Simulation summary

| Compound | Symmetry | Functional | Remark | Result |
|---|---|---|---|---|
| NpAs | Fm-3m | DFT (r2SCAN) | - | magnetic moment per formula unit 3.91 μB |
| LaPt2Si2 | P4/nmm | DFT (r2SCAN) | - | net magnetic moment 0.00 μB per formula unit |
| hexagonal MnCoSn2 | P6/mmm | DFT (PBEsol) | another spin order may be lower | total spin moment 2.04 μB/formula unit |
| tetragonal CuNiInF6 | P42nm | DFT (r2SCAN) | another spin order may be lower | net magnetic moment per formula unit 2.02 μB |
| Rb5As2Br2 | Cmce | r2SCAN+rVV10 | - | total spin moment 0.00 μB per formula unit |
| LaZnSb2 | P4/nmm | r2SCAN+rVV10 | - | total spin moment 0.00 μB/formula unit |
| orthorhombic Sr5Ge2Po2 | Cmce | DFT (r2SCAN) | - | net moment 0.00 μB/formula unit |
| tetragonal MnCoAl | I4mm | PBEsol+SOC | - | net magnetic moment per formula unit 2.92 μB |
| β-Ca3Al2N4 | - | DFT (r2SCAN) | - | net moment 0.00 μB/formula unit |
| tetragonal MnCo2Al3 | P4/mmm | r2SCAN+SOC | other calculations of this phase find no net moment | total spin moment 1.70 μB/formula unit |
| Ni2AuCu | C2/m | HISS | another spin order may be lower | magnetic moment per formula unit 1.96 μB |
| trigonal K2Sc6S9 | P-31m | DFT (r2SCAN) | - | magnetic moment 0.00 μB/formula unit |
| monoclinic SnGeS3 | P21/c | r2SCAN+rVV10 | - | total magnetic moment per formula unit 0.00 μB |
| cubic Ti3AuO | Pm-3m | DFT (PBEsol) | the magnetic order is undecided | net moment 0.87 μB per formula unit |
| tetragonal NpNi2Si2 | I4/mmm | PBEsol+SOC | not the ground state; doubtful | total magnetic moment 0.01 μB/formula unit |
| Ba2LaRuO6 | C2/m | DFT (r2SCAN) | - | net moment 0.00 μB per formula unit |